Task: estimate the PET-OMat-S (machine-learned potential) result for AuCa2Sb (P4/mmm).
Answer: K_0 42 GPa

Task: estimate the HSE06 + spin-orbit coupling result for the ZnCdSe (31.25% Zn)/Cd0.4375Mg0.5625S0.5Se0.5 heterojunction grown on InP(001).
Answer: conduction band discontinuity ΔE_c (positive if higher in Cd0.4375Mg0.5625S0.5Se0.5) 0.503 eV, valence band discontinuity ΔE_v (positive if higher in Zn0.3125Cd0.6875Se) 0.694 eV, theoretical band gap of Zn0.3125Cd0.6875Se 1.56 eV and theoretical band gap of Cd0.4375Mg0.5625S0.5Se0.5 2.75 eV